Calculated properties

PBEsol predicts that monoclinic hafnium niobium tantalum carbide HfNbTa2C4 in P2/m has a volume of the unit cell (Z = 1) of 89.91 Å³ and a volume per atom of 11.24 Å³.
PBE gives cubic molybdenum iron selenide Mo4FeSe8 in F-43m a conventional cell volume (52 atoms) of 1073 Å³ and a volume per atom of 20.63 Å³.
PET-OMat-S (machine-learned potential) gives Ru2CoNiAl4 in Cmmm a volume of the unit cell of 203.6 Å³ and a number of atoms in the cell of 16.
HSE06 gives rhombohedral vanadium niobium carbide VNbC in R3m a unit cell volume (hexagonal axes) of 111.6 Å³, a number of atoms in the cell of 9 and a volume per atom of 12.40 Å³.